Calculations on Ir2OsTe8 (P-1) with r2SCAN+rVV10 yield an elongation of the equilibrium shape of 1.08, a flatness of the equilibrium shape of 1.01, a mean surface energy of the equilibrium shape of 0.972 J/m², a formation energy of a 5 nm particle of -0.054 eV per atom and a sphericity of the equilibrium shape of 0.95.

Calculations on Hg2TeSe (No. 160) with r2SCAN+rVV10 yield an elongation of the equilibrium shape of 1.09, a flatness of the equilibrium shape of 1, a share of the equilibrium shape on its main form of face of 51 %, a mean surface energy of the equilibrium shape of 0.26 J/m², a formation energy of a 5 nm particle of -0.112 eV per atom and a sphericity of the equilibrium shape of 0.92.

With r2SCAN+rVV10, we obtain for YCuTe2 (No. 10) an elongation of the equilibrium shape of 1, a flatness of the equilibrium shape of 1.94, a share of the equilibrium shape on its main form of face of 42 %, a mean surface energy of the equilibrium shape of 0.38 J/m², a formation energy of a 5 nm particle of -0.954 eV per atom and a sphericity of the equilibrium shape of 0.79.

With r2SCAN+rVV10, we obtain for luzonite (Cu3AsS4) an elongation of the equilibrium shape of 1, a flatness of the equilibrium shape of 1.03, a mean surface energy of the equilibrium shape of 0.53 J/m², a formation energy of a 5 nm particle of -0.212 eV per atom, a sphericity of the equilibrium shape of 0.94 and a share of the equilibrium shape on {001} of 0.6 %.

Calculations on Sc3Cu4Si4 (No. 71) with r2SCAN+rVV10 yield an elongation of the equilibrium shape of 1.01, a flatness of the equilibrium shape of 1.1, a share of the equilibrium shape on its main form of face of 39 %, a mean surface energy of the equilibrium shape of 1.886 J/m², a formation energy of a 5 nm particle of -0.444 eV per atom and a sphericity of the equilibrium shape of 0.95.

Calculations on KSr2YPtZn3 (No. 8) with r2SCAN+rVV10 yield an elongation of the equilibrium shape of 1.01, a flatness of the equilibrium shape of 2.98, a share of the equilibrium shape on its main form of face of 56 %, a mean surface energy of the equilibrium shape of 0.46 J/m², a formation energy of a 5 nm particle of -0.307 eV per atom and a sphericity of the equilibrium shape of 0.77.

With r2SCAN+rVV10, we obtain for CdSnSb2 (I-42d) an elongation of the equilibrium shape of 1.01, a flatness of the equilibrium shape of 1, a share of the equilibrium shape on its main form of face of 30 %, a mean surface energy of the equilibrium shape of 0.58 J/m², a formation energy of a 5 nm particle of 0.099 eV per atom and a sphericity of the equilibrium shape of 0.98.

Calculations on rock salt hafnium(III) nitride with r2SCAN+rVV10 yield an elongation of the equilibrium shape of 1, a flatness of the equilibrium shape of 1, a share of the equilibrium shape on its main form of face of 60.6 %, a mean surface energy of the equilibrium shape of 2.13 J/m², a formation energy of a 5 nm particle of -1.763 eV per atom and a sphericity of the equilibrium shape of 0.89.